DFT results

Ta2CSi (space group R-3m) was studied in PET-MAD-S 1.6 (machine-learned potential), where its cell volume V (hexagonal axes) equals 164.8 Å³ and its number of atoms in the cell equals 12.